monoclinic Y2Ni3Si2 (C2/m, No. 12)
functional: r2SCAN
unscreened plasma energy of the conduction electrons: 3.88 eV
lowest unscreened intraband plasma energy over electric-field directions: 2.84 eV
energy of the lowest plasmon mode: 16.25 eV
localized surface plasmon resonance quality factor −ε1/ε2 at 633 nm: 0.13
percentage of solar radiation absorbed by an opaque slab: 45 %
daylight transmittance of a 10 nm film: 32 %

tetragonal PbTe3 (P4/mmm, No. 123)
functional: r2SCAN+rVV10
calculated Eg: 0.00 eV

orthorhombic RuCu5Zn6 (Immm, No. 71)
functional: r2SCAN
Ru 4d PDOS at EF (states/eV/Ru atom): 0.97
Cu 3d PDOS at EF (states/eV/Cu atom): 0.083
Zn 3d PDOS at EF (states/eV/Zn atom): 0.012

half-Heusler VRuSb (F-43m), N on Sb's site
functional: r2SCAN with HSE06 band edges
number of unpaired spins in charge state +4: 0.00
number of unpaired spins in charge state +3: 1